DFT results

monoclinic Ta₃HfCu₃O₁₁ [Cc, #9] was studied in r2SCAN+U, where its volume equals 11.9 Å³/atom.